r2SCAN meta-GGA predicts that monoclinic PtPdLa4Si6 in C2 has a volume of the unit cell (24 atoms) of 524.8 Å³. r2SCAN meta-GGA gives monoclinic Sn6Ni6Nb5 in Cm a unit cell volume of 625.9 Å³, a number of formula units Z of 2 and a volume per atom of 18.41 Å³. DFT (PBEsol) gives Hf2CoPd2Si4 in Imm2 a cell volume of 296.7 Å³, a number of atoms in the cell of 18 and a volume per atom of 16.48 Å³. r²SCAN+D3(BJ)-ATM gives trigonal RhSrKF6 in P312 a unit cell volume of 147.9 Å³ and a number of formula units Z of 1. PET-OMAD-S (machine-learned potential) predicts that β-SbO2 in C2/c has a volume of the conventional unit cell (24 atoms) of 307.3 Å³. r²SCAN+D3(BJ)-ATM gives vacancy-ordered double perovskite PtRb2Cl6 a unit-cell volume of 965.2 Å³, a number of formula units Z of 4 and a volume per atom of 26.81 Å³. PET-OMAD-S (machine-learned potential) gives Zn4SeTe3 in P-4m2 a cell volume (8 atoms) of 212.3 Å³. r2SCAN meta-GGA predicts that TaGa3 in I4/mmm has a volume of the conventional unit cell (8 atoms) of 124.4 Å³.